Computed values

Ba1.75Sr0.25SiO4 (Pnma), random alloy | r²SCAN | cell volume per atom 15.8 Å³/atom
tetragonal FeDySi (P4/nmm) | r²SCAN | cell volume per atom 18.0 Å³/atom
monoclinic Zn3CdSe2Te2 (Pm), -2.4% biaxial strain in the (010) plane | SOGGA | cell volume per atom 25.6 Å³/atom
orthorhombic Li2KSbSe2S2 (Fmm2) | r2SCAN+D3(BJ) | cell volume per atom 24.9 Å³/atom
tetragonal Cu2Ag (I4/mmm) | EAM (force field) (remark: doubtful: it relaxed to a cell whose proportions differ from the given one's by over 8%) | cell volume per atom 14.0 Å³/atom
Li5Cu4P6 (Immm) | r²SCAN | cell volume per atom 14.1 Å³/atom
tetragonal BiTi4Sb (I4mm) | r²SCAN | cell volume per atom 19.9 Å³/atom
tetragonal PdPt6Ti (P4/mmm), -2% biaxial strain in the (001) plane | GGA-PBEsol | cell volume per atom 14.6 Å³/atom
orthorhombic InBPSb (Pmm2) | HSE06 | cell volume per atom 21.4 Å³/atom
cubic ordered Hf0.5Zr0.5Fe2 (F-43m) | r²SCAN | cell volume per atom 14.7 Å³/atom
monoclinic Fe2O5Te (P2_1/c) | r2SCAN+U | cell volume per atom 12.6 Å³/atom
tetragonal Al2PBi (I-42d), -3% uniaxial strain along [001] | GGA-PBEsol | cell volume per atom 25.2 Å³/atom